Computed values

At the r²SCAN level, BaCsHg4 [P6/mmm] shows an imaginary part of the interband dielectric function at 3 eV of 8.4 and an imaginary part of the interband dielectric function at 5 eV of 2.1.

According to r2SCAN + SOC, n-type conduction in 3R-CaGe2 (remark: The undoped crystal's own electrons and holes change the coefficient by 10 μV/K or more up to 10²¹ per cm³ at 300 K, up to 10²¹ at 600 K and up to 10²¹ at 900 K, and the second set's often at heavier doping and lower temperature too. Those values hang on the overlap, and on giving electrons and holes the same relaxation time. r2SCAN can close a real gap) has a Seebeck coefficient at 600 K and a carrier concentration of 1e+18 cm⁻³ of -41 uV/K, a Seebeck coefficient at 600 K and a carrier concentration of 1e+19 cm⁻³ of -41 uV/K, a Seebeck coefficient at 600 K and a carrier concentration of 1e+20 cm⁻³ of -43 uV/K and a Seebeck coefficient at 600 K and a carrier concentration of 1e+21 cm⁻³ of -47 uV/K.

At the SOGGA11 level, a neutral native S interstitial in zinc-blende MgS (54-atom cell, Mg-rich) (remark: doubtful: it includes the strain energy of another functional's geometry) shows a formation energy E_f of 4.44 eV.

According to r²SCAN, GaGeLa3 [Pmmn] has a n(Ga 4p) per atom summed over filled states of 2.1, an E_F-referenced center of mass of the occupied Ga 4p partial DOS of -1.36 eV, a n(Ge 4s) per atom summed over filled states of 1.3, an E_F-referenced center of mass of the occupied Ge 4s partial DOS of -8.10 eV, a n(Ge 4p) per atom summed over filled states of 2.9 and an E_F-referenced center of mass of the occupied Ge 4p partial DOS of -1.89 eV.

At the PET-OMAD-S (machine-learned potential) level, AgBaGaZn2 [Imm2] shows a lowest optical-branch frequency at the BZ center (negative for an imaginary mode) of 42.90 1/cm.

According to r²SCAN, AcH(CN2) [P21/m] has a n(Ac 6d) per atom summed over filled states of 1.3, an Ac 6d-band center vs. VBM (occupied states) of -2.60 eV, a n(Ac 5f) per atom summed over filled states of 0.4, an Ac 5f-band center vs. VBM (occupied states) of -2.24 eV, a n(C 2p) per atom summed over filled states of 1.9 and a C 2p-band center vs. VBM (occupied states) of -4.77 eV.

According to PET-OMat-S (machine-learned potential), Ag2GePtSr [I4mm] has a stiffness matrix element C44 of 25.48 GPa, a Poisson's ratio (Voigt–Reuss–Hill average) of 0.357, a longitudinal sound velocity v_l (polycrystalline) of 3.337 km s⁻¹, an aggregate shear-wave velocity V_S of 1.573 km s⁻¹ and a θ_D^el of 188.0 K.

According to r²SCAN, Y7Ru2Bi2 [Imm2] has a Ru-site V_zz of -6.53 ×10²¹ V/m², a quadrupole asymmetry parameter for ruthenium of 0.67, an absolute value of the nuclear quadrupole coupling constant of ruthenium of 72.7 MHz and a highest nuclear quadrupole resonance frequency of ruthenium of 20.3 MHz.

According to r²SCAN, Nb2Ni4Zn3 [P-3m1] has a Drude plasma frequency of 3.43 eV, a v_F,rms of 2.85 ×10⁵ m/s, a ρ_0λ product of 12.8 ×10⁻¹⁶ Ω m², a smallest principal plasma frequency of 3.28 eV, an ω_p,max of 3.72 eV and a ρλ product along the best axis of 11.3 ×10⁻¹⁶ Ω m².

At the GGA-PBEsol level, CdMg3Se3Te3Zn2 [Cm] shows a formation energy of -0.77 eV atom⁻¹.

At the r2SCAN+rVV10 with HSE06 band edges level, a native I interstitial in BiITe [P2_1/m] (in equilibrium with the phases into which the crystal would decompose) (remark: further charges may be stable) shows a defect formation energy at the valence band maximum (q = +1) of 1.41 eV and a defect formation energy at the valence band maximum (q = -1) of 3.69 eV.

According to r2SCAN with HSE06 band edges, substitutional Zr on the Si site in sinoite (N2OSi2) (in the growth that favours it most) has a defect formation energy at the valence band maximum (q = +1) of 1.98 eV, a defect formation energy at the valence band maximum (q = 0) of 2.50 eV, a defect formation energy at the valence band maximum (q = -1) of 8.10 eV, a defect formation energy at the valence band maximum (q = -2) of 13.41 eV, a defect formation energy at the valence band maximum (q = -3) of 20.15 eV and a defect formation energy at the valence band maximum (q = -4) of 27.49 eV.